Computed values

Sb2AsS2 (C2/m, #12) was studied in rVV10, where its lowest optical phonon frequency at Γ (imaginary shown as negative) equals 24.60 cm^-1. Within r2SCAN and r2SCAN+rVV10, ordered SrSe0.2S0.8 (C2/m, #12) is found to have a static dielectric constant κ of 10. Within PBEsol, AgAlSiSe4 (I-4, #82) (uniaxial strain ∥ [001]: -2%) is found to have a lowest optical phonon frequency at Γ (imaginary shown as negative) of 50.51 cm^-1, an average high-frequency dielectric constant of 7.594, a n_avg (long-wavelength limit, mean over directions) of 2.756 and a birefringence (n_e − n_o) of -0.061. Si on O's site in amorphous HfAl2O5 (mean over sites) was studied in HSE06 (remark: this method failed its lab check; a learned potential made the glass), where its (2+/+) defect level above the top of the valence band equals 4.21 eV, its (2+/+) defect level below the bottom of the conduction band equals 1.52 eV, its (+/0) defect level above the top of the valence band equals 3.71 eV, its (+/0) defect level below the bottom of the conduction band equals 2.02 eV, its (0/-) defect level above the top of the valence band equals 4.58 eV and its (0/-) defect level below the bottom of the conduction band equals 1.15 eV. Within r2SCAN+rVV10, PbAl(OH)2F3 (P-1, #2) is found to have a Pb 6s orbital occupancy per atom of 1.9, a Pb 6s-band center vs. VBM (occupied states) of -4.59 eV, a Pb 6p orbital occupancy per atom of 0.8, a Pb 6p-band center vs. VBM (occupied states) of -3.06 eV, an Al 3p orbital occupancy per atom of 0.6 and an Al 3p-band center vs. VBM (occupied states) of -4.71 eV. FeCo4Al (C2/m, #12) was studied in r2SCAN, where its calculated VBM–CBM gap equals 0.0 eV. AgAsSe2 (R-3m, #166) (based on the r2SCAN crystal structure) was studied in r2SCANh, where its calculated lowest direct bandgap equals 1.30 eV. Experiment gives AgAsSe2 (rocksalt (B1), Fm-3m) a band gap of 0.9 eV. Within r2SCAN, Ag5Sb (Amm2, #38) is found to have an Im ε_inter at ħω = 0.5 eV of 80, an Im ε_inter at ħω = 0.75 eV of 70, an Im ε_inter at ħω = 1 eV of 40, an Im ε_inter at ħω = 1.25 eV of 26, an Im ε_inter at ħω = 1.5 eV of 22 and an Im ε_inter at ħω = 2 eV of 15. Electrons in ZnBe3Te4 (P-43m) was studied in r2SCAN + spin-orbit coupling, where its highest power factor normalised by the relaxation time at 300 K with a Seebeck coefficient of magnitude no less than 100 microvolts per K equals 11 ×10¹⁰ W/(m K² s) and its highest power factor normalised by the relaxation time at 600 K with a Seebeck coefficient of magnitude no less than 100 microvolts per K equals 41 ×10¹⁰ W/(m K² s). Within r2SCAN+rVV10, diiron boride (101) with a sodium(100) overlayer is found to have a work per unit area to separate the interface into two free surfaces of 1.25 J/m², a shortest interfacial contact distance of 2.65 angstrom and a Φ(Na) − Φ(Fe2B) of -1.58 eV. Within r2SCAN, Mn2Ni3Zn (P4/mmm) is found to have an optical reflectivity R at 450 nm of 42 %, an optical reflectivity R at 550 nm of 49 %, an optical reflectivity R at 633 nm of 51 % and an optical reflectivity R at 650 nm of 52 %. Rb2CuCl7 (I4/mmm, #139) was studied in r2SCAN+rVV10, where its calculated VBM–CBM gap equals 0.9 eV.